With r2SCAN, we obtain for BaLaMg2 (space group P4/mmm) an E-modulus of 34.0 GPa, a ν of 0.25, a density of 3.69 g/cm3 and a B of 22.6 GPa.